## CsK2Sb (Fm-3m), Sb vacancy, in the growth that favours it most
r2SCAN+rVV10 with HSE06 band edges results
formation energy at the VBM for charge state +3: -0.13 eV
formation energy at the VBM for charge state +2: -0.50 eV
formation energy at the VBM for charge state +1: 0.05 eV
formation energy at the VBM for charge state 0: 1.81 eV

## orthorhombic CaSnO3, point defect v_{O}, 8d site (0.2, 0.55, 0.7), growth conditions most favorable to the defect
r2SCAN with HSE06 band edges results
formation energy at the VBM for charge state +2: -3.95 eV
formation energy at the VBM for charge state +1: -1.08 eV
formation energy at the VBM for charge state 0: 1.90 eV
formation energy at the VBM for charge state -1: 6.40 eV
formation energy at the VBM for charge state -2: 11.03 eV

## RhPSe (No. 198), point defect v_{Rh}, optimal growth conditions for forming the defect
r2SCAN with HSE06 band edges results
remark: further charges may be stable
formation energy at the VBM for charge state -3: 6.27 eV

## YScO2(O2) (No. 8), point defect v_{Sc}, chemical potential limit: equilibrium with host decomposition phases
r2SCAN with HSE06 band edges results
remark: further charges may be stable
formation energy at the VBM for charge state -2: 5.88 eV
formation energy at the VBM for charge state -3: 8.10 eV

## Cu2InAlSe4 (No. 82), point defect v_{Al}, optimal growth conditions for forming the defect
r2SCAN with HSE06 band edges results
formation energy at the VBM for charge state -3: 4.28 eV

## BaB2Se6 (Cmce), Sb on Se's site, site 16g at 0.21 0.19 0.59, in the growth that favours it most
r2SCAN with HSE06 band edges results
formation energy at the VBM for charge state +1: 1.28 eV
formation energy at the VBM for charge state 0: 2.14 eV
formation energy at the VBM for charge state -1: 3.45 eV

## ZnPt3O6 (No. 65), point defect F_{O}, 4j, frac. coords. 0 0.15 0.5, atomic μ fixed by the host's decomposition phases
r2SCAN with HSE06 band edges results
remark: further charges may be stable
formation energy at the VBM for charge state +1: 1.25 eV
formation energy at the VBM for charge state 0: 1.82 eV

## TlSbP2Se6 (No. 4), point defect S_{Se}, lattice site 2a (0.34 0.41 0.99), growth environment most favourable for its incorporation
r2SCAN+rVV10 with HSE06 band edges results
remark: further charges may be stable
formation energy at the VBM for charge state 0: -0.04 eV

## NaLuS2 (No. 166), point defect Cl_{S}, optimal growth conditions for forming the defect
r2SCAN with HSE06 band edges results
remark: further charges may be stable
formation energy at the VBM for charge state +1: -2.31 eV
formation energy at the VBM for charge state 0: 0.92 eV

## BaLa2ZnO5 (No. 140), point defect Eu_{La}, optimal growth conditions for forming the defect
r2SCAN with HSE06 band edges results
formation energy at the VBM for charge state +1: 0.22 eV
formation energy at the VBM for charge state 0: 0.12 eV
formation energy at the VBM for charge state -1: 2.85 eV

## Cu2HgIn2S5 (Cm), Fe on Cu's site, site 2a at 0 0 0, in the growth that favours it most
r2SCAN with HSE06 band edges results
remark: further charges may be stable
formation energy at the VBM for charge state +2: 0.05 eV
formation energy at the VBM for charge state +1: 0.09 eV

## calcium ferrite-type SrSc2O4, point defect Dy_{Sr}, optimal growth conditions for forming the defect
r2SCAN with HSE06 band edges results
remark: further charges may be stable
formation energy at the VBM for charge state +1: -3.98 eV

## LaTa3O9 (No. 62), point defect Mg_{La}, optimal growth conditions for forming the defect
r2SCAN with HSE06 band edges results
remark: further charges may be stable
formation energy at the VBM for charge state +1: 2.38 eV
formation energy at the VBM for charge state -1: 3.71 eV

## LiTlHPO3 (No. 5), point defect N_{O}, 4c site (0.15, 0.56, 0.59), in equilibrium with the host's decomposition products
r2SCAN+rVV10 with HSE06 band edges results
remark: further charges may be stable
formation energy at the VBM for charge state +1: 2.32 eV
formation energy at the VBM for charge state 0: 3.57 eV
formation energy at the VBM for charge state -1: 5.45 eV

## Ruddlesden-Popper Sr2HfO4, point defect v_{Sr}, optimal growth conditions for forming the defect
r2SCAN with HSE06 band edges results
remark: further charges may be stable; The perfect crystal gains by a distortion that a defect or a carrier set off in another calculation, so it is probably unstable at 0 K, and these numbers are for the undistorted form
formation energy at the VBM for charge state +2: 2.51 eV
formation energy at the VBM for charge state 0: 3.05 eV
formation energy at the VBM for charge state -1: 4.04 eV
formation energy at the VBM for charge state -2: 5.18 eV

## cubic Al3SmPb2O8 (No. 224), Pb antisite on the Sm site, in the growth limit that most favours this defect
r2SCAN with HSE06 band edges results
remark: The perfect crystal gains by a distortion that a defect or a carrier set off in another calculation, so it is probably unstable at 0 K, and these numbers are for the undistorted form
formation energy at the VBM for charge state +1: -0.46 eV
formation energy at the VBM for charge state 0: 0.72 eV
formation energy at the VBM for charge state -1: 2.46 eV

## Ge(SeO3)2 (No. 14), point defect As_{Ge}, optimal growth conditions for forming the defect
r2SCAN with HSE06 band edges results
formation energy at the VBM for charge state +1: -2.58 eV
formation energy at the VBM for charge state 0: 1.26 eV
formation energy at the VBM for charge state -1: 4.68 eV

## Cu2ZnSiSe4 (Pmn21), Al on Si's site, in the growth that favours it most
r2SCAN with HSE06 band edges results
formation energy at the VBM for charge state 0: 0.80 eV
formation energy at the VBM for charge state -1: 0.87 eV

## Pb4Zr3TiO12 (No. 1), point defect v_{O}, lattice site 1a (0.5 0.91 0.01), growth environment most favourable for its incorporation
r2SCAN with HSE06 band edges results
remark: further charges may be stable
formation energy at the VBM for charge state +2: -3.15 eV
formation energy at the VBM for charge state +1: -0.21 eV
formation energy at the VBM for charge state 0: 2.57 eV

## chalcopyrite MgSnP2, point defect P_{i}, optimal growth conditions for forming the defect
r2SCAN with HSE06 band edges results
remark: further charges may be stable
formation energy at the VBM for charge state +3: 1.29 eV
formation energy at the VBM for charge state +2: 1.51 eV
formation energy at the VBM for charge state +1: 1.63 eV
formation energy at the VBM for charge state 0: 2.38 eV
formation energy at the VBM for charge state -1: 3.72 eV

## K6Si2O7 (No. 14), point defect P_{Si}, optimal growth conditions for forming the defect
r2SCAN with HSE06 band edges results
remark: further charges may be stable
formation energy at the VBM for charge state +1: -2.58 eV
formation energy at the VBM for charge state -1: 6.59 eV

## MgGeO3 (No. 61), point defect F_{O}, 8c site (0.03, 0.69, 0.49), most favorable growth conditions for this defect
r2SCAN with HSE06 band edges results
formation energy at the VBM for charge state +1: -2.36 eV
formation energy at the VBM for charge state -1: 6.03 eV

## Ba2P2TeO9 (No. 2), point defect O_{i}, optimal growth conditions for forming the defect
r2SCAN with HSE06 band edges results
remark: further charges may be stable
formation energy at the VBM for charge state 0: 1.06 eV
formation energy at the VBM for charge state -2: 6.45 eV

## AgZn2InS4 (No. 121), point defect F_{S}, optimal growth conditions for forming the defect
r2SCAN with HSE06 band edges results
formation energy at the VBM for charge state +1: 0.07 eV
formation energy at the VBM for charge state -1: 3.28 eV